Q: What does r2SCAN give for Hf4RuRh3 in P4/mmm, no. 123?
A: The avg. Bader charge (Hf) is 1.60 e, the avg. Bader charge (Ru) is -1.59 e and the avg. Bader charge (Rh) is -1.61 e.

Task: estimate the r2SCAN result for an YTiSi(0 0 1) slab in P4/nmm, no. 129.
Answer: surface energy per unit area 0.83 J/m2

Task: estimate the r2SCAN result for PbGe4O9 in C2.
Answer: distance to the convex hull 19 meV atom⁻¹, cohesive energy (E_coh) 4.87 eV atom⁻¹, mass per unit volume 5.97 g cm⁻³ and formation enthalpy with spin-orbit coupling -1.712 eV atom⁻¹
Measurements on PbGe4O9 (otjisumeite) find a density of 5.77 g/cm³ (single crystal, calculated from X-ray cell).

Task: estimate the r²SCAN with HSE06 band edges result for Cu_Be in BeSeO3·H2O in P212121, no. 19.
Answer: ε(+/0) − Ev 1.03 eV, Ec − ε(+/0) 5.55 eV, ε(0/-) − Ev 3.52 eV, Ec − ε(0/-) 3.06 eV, ε(-/2-) − Ev 4.94 eV and Ec − ε(-/2-) 1.64 eV

Q: What does r²SCAN+rVV10 give for C10H10AuCl5N2 in Ibam, no. 72?
A: The electron effective mass for density of states calculations is 3.2 mₑ, the effective DOS Nc (T = 300 K) is 1.4e+20 per cm³, the ΔE to next CB is 0.29 eV, the mh is 4.0 mₑ, the mdh* is 10 mₑ and the effective valence band density of states (300 K) is 8.5e+20 per cm³.

Q: What does rVV10 give for an atomically thin sheet of Bi2Sb2S3Te3 in P2/m, no. 10 (thickness 1 layer)?
A: The energy of cleavage is 0.39 J/m2.

Q: What does HSE06 give for Bi3O4F in C2/c, no. 15?
A: The computed energy band gap is 3.57 eV.

Task: estimate the GAM result for a Pt5Pd(1 1 0) slab in P4/mmm, no. 123 (d_slab = 3.9 Å).
Answer: computed energy band gap 0.00 eV

Task: estimate the PET-OMat-S (machine-learned potential) result for δ-tungsten mononitride (shear strain of +5.4% between the [1-100] and [11-20] directions).
Answer: frequency of the lowest Γ-point optical mode (negative values denote imaginary frequencies) 326.7 cm^-1

Task: estimate the HSE06 result for Nb on Ga's site in amorphous Ga2O3 (remark: this method missed its lab check; a learned potential made the glass).
Answer: σ of the vertical level E − EV over sites, q = +1 → +2 0.38 eV and σ of the vertical level E − EV over sites, q = 0 → +1 0.71 eV

Task: estimate the r2SCAN result for Cs2AgZn(SCN)5 in Pmn21, no. 31.
Answer: EFG tensor eigenvalue Vzz for Zn 1.29 ×10²¹ V/m², asymmetry parameter η of the Zn EFG tensor 0.63, magnitude of e²qQ/h at the Zn site 3.82 MHz and maximum zinc nuclear quadrupole resonance (NQR) frequency 1.07 MHz

Q: What does r2SCAN give for HfZrRhZn in P4mm, no. 99?
A: The average volume of hafnium atoms by Bader partitioning is 14.5 Å^3, the average volume of zirconium atoms by Bader partitioning is 15.2 Å^3, the average volume of rhodium atoms by Bader partitioning is 22.3 Å^3 and the average volume of zinc atoms by Bader partitioning is 19.0 Å^3.

Task: estimate the r²SCAN+DMFT at 600 K with a fixed double counting result for low-temperature tetragonal MgTi2O4 (double counting: fixed, bands: r2scan, kelvin: 600).
Answer: spectral weight on magnetic ions normalised to the total at the poorer edge of the DMFT energy gap, assigned 0 if there is no gap or a broad band sets it 0.00 %

Q: What does r²SCAN+rVV10 give for SnSbTe4 in C2/m?
A: The Im ε_inter at ħω = 3 eV is 15 and the Im ε_inter at ħω = 5 eV is 4.0.

Task: estimate the r2SCAN result for La2ScNi3Ge4 in P-4m2, no. 115.
Answer: unscreened intraband plasma energy 3.30 eV, minimum unscreened plasma energy over polarizations 1.51 eV, lowest plasmon energy ħω_pl 14.79 eV, solar-weighted absorptance of an optically thick sample 48 %, visible light transmittance of a 10 nm film 31 % and hyperbolic window width 0.00 eV

Task: estimate the r2SCAN result for La2W3Si4 in P21/c.
Answer: stiffness coefficient c44 75.9 GPa, stiffness coefficient c55 87.1 GPa, stiffness coefficient c66 89.0 GPa, stiffness coefficient c15 -12.8 GPa, stiffness coefficient c25 -17.1 GPa and stiffness coefficient c35 24.3 GPa

Task: estimate the r²SCAN+rVV10 result for Ag3NbS4 in P-43m, no. 215.
Answer: pressure derivative of the band gap -3.1 meV/GPa, computed V(dE_g/dV) 0.08 eV, computed aV (lowest direct gap) 0.32 eV and bulk modulus 26.8 GPa

Task: estimate the LDA result for rock-salt tin selenide.
Answer: isotropic aggregate VP 4.090 km s⁻¹, isotropic aggregate VS 2.261 km s⁻¹ and Debye temperature from elastic constants 254.5 K
Experimentally, SnSe (Pnma) has a transverse speed of sound of 1250 m/s (ultrasonic pulse echo). Experimentally, SnSe (orthorhombic, Pnma) has a Debye temperature of 210 K (80 K). Experimentally, SnSe (α, Pnma) has a longitudinal speed of sound of 2717 m/s.

Task: estimate the r2SCAN result for a dilute Ir solute in Cu3Al in Pmmn (remark: it replaces Cu).
Answer: ΔH_soln (at solute saturation) 0.84 eV and volume difference relative to the pure host 3.4 Å³ per solute atom

Task: estimate the HSE06 result for Y(NH3)Br3 in P-1.
Answer: computed Eg (direct) 5.02 eV and bandgap calculated with spin–orbit coupling (SOC) 4.93 eV

Task: estimate the r2SCAN result for KSiON in Cmce.
Answer: average volume per atom 14.9 A^3/atom

Q: What does r²SCAN with HSE06 band edges give for Ge_i in Mg2GeSe4 in Pnma, no. 62 (remark: further charges may be stable)?
A: The number of unpaired electrons in the +4 charge state is 0.00, the number of unpaired electrons in the +2 charge state is 0.00, the number of unpaired electrons in the 0 charge state is 0.00 and the number of unpaired electrons in the -1 charge state is 1.

Task: estimate the r2SCAN result for RuO(PO4) in C2/c (at 600 K).
Answer: cubic anharmonic force as a percentage of the harmonic force at classical thermal displacements 20, % of heat-carrying phonon scattering from 4ph processes 24 and 100 × κC/(κP + κC) 13

Task: estimate the r2SCAN result for Y2Sc2In2O in I4/mmm, no. 139 (remark: metallic, and in good metals electrons carry most of the heat).
Answer: Pugh ratio (K/G) 1.53, longitudinal elastic wave velocity (vl) 5.19 km s⁻¹, shear sound velocity 3.06 km s⁻¹, Debye-averaged speed of sound 3.40 km s⁻¹, T_Debye 359 K and lower limit of lattice thermal conductivity 0.79 W/(m·K)